[DFT (r2SCAN)] La2ScPt3Ge4 (space group P-4m2): mean Bader atomic volume of lanthanum = 21.7 Å³, mean Bader atomic volume of scandium = 11.5 Å³, mean Bader atomic volume of platinum = 24.6 Å³, mean Bader atomic volume of germanium = 18.5 Å³
[DFT (PBEsol)] V4C3 (space group C2/m): intrinsic resistivity at 300 K = 21.0 μΩ cm